DFT results

K4Ca(CN2)3 (space group Im-3m, No. 229); r2SCAN+U, at the ground state's structure; estimated depth of the Eu²⁺ 5d level below the conduction band minimum 1.19 eV